{"formula": "Rb4IrO4", "sg": "I4/m", "xc": "DFT (r2SCAN)", "conduction-band density-of-states effective mass [m_e]": 23, "electron effective density of states (Nc) at 300 K [per cm³]": 2.7e+21, "spacing of the two lowest conduction bands in the spin channel of the CBM [eV]": 0.00, "hole effective mass mh* [m_e]": 44, "mdh* [m_e]": 19, "effective DOS Nv (T = 300 K) [per cm³]": 2.1e+21}
{"formula": "Ge4Se3S", "sg": "Pmn21", "xc": "DFT (r2SCAN)", "theoretical electronic band gap Eg in the nonpolar reference state [eV]": 0.29}
{"formula": "amorphous B0.61Si0.28Zr0.11O1.7", "xc": "r2SCAN+rVV10", "remark": "a learned potential made the glass; this method failed its lab check; its conductivities tend to be low", "Allen–Feldman thermal conductivity κAF at T = 600 K [W m⁻¹ K⁻¹]": 0.751}
{"formula": "rutile CoF2", "xc": "r2SCAN+D4", "remark": "in its own antiferromagnetic order", "magnetic moment per atom [μB per atom]": 0.0}
{"formula": "LiSr2RhO6", "sg": "Fm-3m", "xc": "hybrid DFT (HSE06)", "theoretical energy gap for one spin direction [eV]": 4.87}
{"formula": "Ti2CuGe", "sg": "P4/mmm", "case": "+1% biaxial strain in the (001) plane", "xc": "PET-OMat-S (machine-learned potential)", "remark": "without LO-TO splitting", "highest Γ-point phonon frequency [1/cm]": 306}
{"formula": "UBi2", "sg": "P4/nmm", "case": "(100) slab, slab thickness = 8.8 Å", "xc": "PBEsol+SOC", "remark": "not the ground state", "electronic DOS in a window of about ±0.2 eV centered on the Fermi energy [states/eV per atom]": 2.280, "largest on-site spin moment [Bohr magnetons]": 1.990, "largest orbital moment magnitude on any atom [Bohr magnetons]": 2.920}
{"formula": "Ta4InGaC2", "sg": "P-6m2", "xc": "DFT (r2SCAN)", "shear modulus of elasticity [GPa]": 115, "Young's modulus [GPa]": 290, "Poisson's coefficient ν": 0.26, "ρ [g/cm³]": 13, "bulk modulus under hydrostatic loading [GPa]": 199, "A^U": 0.18}
{"formula": "Cs5AuBr4", "sg": "I4/mmm", "xc": "r2SCAN+rVV10", "formation energy per atom [eV per atom]": -1.7}
{"formula": "TaNb2C2", "sg": "R-3m", "xc": "DFT (r2SCAN)", "ρ [g/cm³]": 10.07, "cohesive energy [eV per atom]": 7.86, "DOS at EF [per eV per atom]": 0.32}
{"formula": "BaCaTi2O6", "sg": "Amm2", "xc": "DFT (r2SCAN)", "longitudinal e_max [C/m2]": 2.84, "max. longitudinal piezo coefficient d [pC/N]": 71.7, "maximum shear piezoelectric coefficient d [pC/N]": 65.1, "hydrostatic piezoelectric strain coefficient (magnitude) [pC/N]": 41.0, "maximum g33 over all directions [mV m/N]": 239, "max. thickness-mode k² [%]": 41.7}
{"formula": "Sr4Pd3In", "sg": "Pmm2", "xc": "DFT (r2SCAN)", "orbital-resolved DOS at EF for Sr 4d (eV⁻¹ per Sr atom)": 0.34, "orbital-resolved DOS at EF for Pd 4d (eV⁻¹ per Pd atom)": 0.11, "orbital-resolved DOS at EF for In 5s (eV⁻¹ per In atom)": 0.030, "orbital-resolved DOS at EF for In 5p (eV⁻¹ per In atom)": 0.75}
{"formula": "Ga7Al3", "sg": "P-1", "xc": "DFT (r2SCAN)", "stiffness coefficient c24 [GPa]": 0.5, "stiffness coefficient c25 [GPa]": -2.6, "stiffness coefficient c26 [GPa]": 0.9, "stiffness coefficient c34 [GPa]": 8.4, "stiffness coefficient c35 [GPa]": 3.3, "stiffness coefficient c36 [GPa]": -1.3}
{"formula": "AlTeS3", "sg": "P2_1/c", "case": "calculated at 300 K", "xc": "r2SCAN+rVV10", "wavenumber below which modes carry 50% of the heat in a polycrystal with 100 nm grains [1/cm]": 46, "wavenumber below which modes carry 90% of the heat in a polycrystal with 100 nm grains [1/cm]": 207}
{"formula": "Ti4MnPd", "sg": "P4/mmm", "xc": "DFT (r2SCAN)", "Vzz at the Mn nucleus [×10²¹ V/m²]": 0.40, "electric field gradient asymmetry η at the manganese nucleus": 0.00, "Mn quadrupolar coupling magnitude [MHz]": 3.16, "highest NQR transition frequency for Mn [MHz]": 0.947, "Vzz at the Pd nucleus [×10²¹ V/m²]": -7.80, "electric field gradient asymmetry η at the palladium nucleus": 0.00}
{"formula": "LaRu2B2", "sg": "Fddd", "xc": "DFT (r2SCAN)", "reflectivity at 450 nm [%]": 48, "reflectivity at 550 nm [%]": 52, "reflectivity at 633 nm [%]": 51, "reflectivity at 650 nm [%]": 50}